When Ba3GaN3 (P6_3/m) is calculated with r2SCAN, quasi-harmonic to first order, at constant pressure, with the electrons' part, if any, the r2SCAN-calculated heat capacity Cp at 300 K is 155.4 J/(mol K).
When CaPdAlSi2 (I-4m2) is calculated with r2SCAN, quasi-harmonic to first order, at constant pressure, with the electrons' part, if any, the r2SCAN-calculated heat capacity Cp at 300 K is 115.0 J/(mol K).
We ran r2SCAN+rVV10, quasi-harmonic to first order, at constant pressure, with the electrons' part, if any on LiAlSe2 (I-42d) and found that its r2SCAN-calculated heat capacity Cp at 300 K is 88.8 J/(mol K).
When ScV(BO3)2 (R-3) is calculated with r2SCAN, quasi-harmonic to first order, at constant pressure, with the electrons' part, if any, the r2SCAN-calculated heat capacity Cp at 300 K is 156 J/(mol K).
We ran r2SCAN, quasi-harmonic to first order, at constant pressure, with the electrons' part, if any on CdMn4S5 (I4/m) and found that its r2SCAN-calculated heat capacity Cp at 300 K is 242 J/(mol K).
When NbMnPd6 (P4/mmm) is calculated with r2SCAN, quasi-harmonic to first order, at constant pressure, with the electrons' part, if any, the r2SCAN-calculated heat capacity Cp at 300 K is 197.6 J/(mol K).
When CuAu-ordered CuInS2 (P-4m2) is calculated with r2SCAN, quasi-harmonic to first order, at constant pressure, with the electrons' part, if any, the r2SCAN-calculated heat capacity Cp at 300 K is 92.4 J/(mol K).
When D022 NbPd3 is calculated with r2SCAN, quasi-harmonic to first order, at constant pressure, with the electrons' part, if any, the r2SCAN-calculated heat capacity Cp at 300 K is 98.8 J/(mol K).
We ran r2SCAN, quasi-harmonic to first order, at constant pressure, with the electrons' part, if any on BaSr2MgSi2O8 (P-3m1) and found that its r2SCAN-calculated heat capacity Cp at 300 K is 263 J/(mol K).
We ran r2SCAN+rVV10, quasi-harmonic to first order, at constant pressure, with the electrons' part, if any on Al3Si (Pm-3m) and found that its r2SCAN-calculated heat capacity Cp at 300 K is 96.8 J/(mol K).
When TiCoNi2 (Amm2) is calculated with r2SCAN, quasi-harmonic to first order, at constant pressure, with the electrons' part, if any, the r2SCAN-calculated heat capacity Cp at 300 K is 94.0 J/(mol K).
We ran r2SCAN, quasi-harmonic to first order, at constant pressure, with the electrons' part, if any on Ag2ZnSiTe4 (I-4) and found that its r2SCAN-calculated heat capacity Cp at 300 K is 192.0 J/(mol K).
We ran r2SCAN, quasi-harmonic to first order, at constant pressure, with the electrons' part, if any on K2EuWO4(PO4) (Ibca) and found that its r2SCAN-calculated heat capacity Cp at 300 K is 244 J/(mol K).
When ZnBe2Te3 (Cmc2_1) is calculated with r2SCAN, quasi-harmonic to first order, at constant pressure, with the electrons' part, if any, the r2SCAN-calculated heat capacity Cp at 300 K is 133.2 J/(mol K).
We ran r2SCAN, quasi-harmonic to first order, at constant pressure, with the electrons' part, if any on fergusonite SmNbO4 and found that its r2SCAN-calculated heat capacity Cp at 300 K is 117.6 J/(mol K).
When CaFe2O4-type BaGd2O4 is calculated with r2SCAN, quasi-harmonic to first order, at constant pressure, with the electrons' part, if any, the r2SCAN-calculated heat capacity Cp at 300 K is 154.0 J/(mol K).